Calculated properties

ThPo2O6 (Immm) by r2SCAN → unit cell volume (18 atoms) 249.8 Å³, volume per atom 13.88 Å³
GaSn (#44) by PBE → cell volume V (12 atoms) 286.8 Å³
layered perovskite Sr2MoO4 by PBE → volume of the conventional unit cell (14 atoms) 201.3 Å³
GdTaON2 (#33) by r2SCAN → volume of the unit cell (Z = 4) 251.0 Å³
Sr2RuGaN (P4/mmm) by SevenNet-l3i5 (machine-learned potential) → cell volume V 115.3 Å³, number of atoms in the cell 5
YVO4 (I41/amd) by r2SCAN+U → conventional cell volume (24 atoms) 319.4 Å³
W8O25 (P-4) by r2SCAN → cell volume 1079 Å³, number of formula units Z 2
ZrPt2Si2 (#139) by SevenNet-l3i5 (machine-learned potential) → unit cell volume 163.2 Å³, number of atoms in the cell 10
MgLaLuO4 (#107) by MACE-MPA-0 (machine-learned potential) → volume of the conventional unit cell 178.2 Å³, number of formula units Z 2, volume per atom 12.73 Å³
CdZnSiS4 (#74) by r2SCAN → unit cell volume (28 atoms) 544.9 Å³, volume per atom 19.46 Å³
BaCuBiTe3 (#11) by PET-OMat-S+D3(BJ) (machine-learned potential) → unit cell volume (Z = 2) 390.0 Å³
Li2ThN2 (#164) by r2SCAN-L → conventional cell volume (5 atoms) 64.58 Å³, volume per atom 12.92 Å³
La3RhZn3Sn2 (P-62m) by PET-MAD-S 1.6 (machine-learned potential) → conventional cell volume (9 atoms) 218.1 Å³
IrIn2 (#12) by PBEsol → unit cell volume (Z = 4) 237.5 Å³, volume per atom 19.79 Å³
AgBiSeF2 (#63) by HSE06 → cell volume (Z = 4) 444.9 Å³
ZnSiN2 (R3m) by LDA → volume of the conventional unit cell (hexagonal axes, 12 atoms) 122.8 Å³
K8Bi2Te (#71) by r2SCAN+rVV10 → conventional cell volume (Z = 2) 894.1 Å³
InGa3P2Sb2 (#115) by AM05 → unit-cell volume 205.1 Å³, number of formula units Z 1
Sn2Sb2SeTe4 (#8) by PET-OMat-S (machine-learned potential) → cell volume 610.7 Å³, number of atoms in the cell 18
Cu3In2AlO6 (#164) by PBEsol+U → unit cell volume (12 atoms) 148.7 Å³, volume per atom 12.39 Å³
rock salt germanium selenide (#225) by r2SCAN → unit cell volume (8 atoms) 177.4 Å³
Pt3TeS2Se3 (#8) by r2SCAN+rVV10 → unit-cell volume (18 atoms) 382.8 Å³, volume per atom 21.27 Å³
gamma-lithium aluminate by rigid-ion Morse (force field) → cell volume 160.3 Å³, number of atoms in the cell 16
Na2InPb (P63/mmc) by PBE → conventional cell volume (Z = 2) 252.2 Å³, volume per atom 31.52 Å³